r²SCAN gives Sn6 Zr1 [Fm-3m, cubic] an energy of formation of 0.02 eV/atom.
PBEsol predicts that spinel HgIn2S4 has an energy of formation of -0.51 eV/atom.